DFT results

Q: What does r2SCAN meta-GGA give for amorphous B10Co5Fe75P10 (remark: a learned potential made the glass; this method failed its lab check)?
A: The vibrational thermal conductivity at room temperature is 0.91 W/(m·K).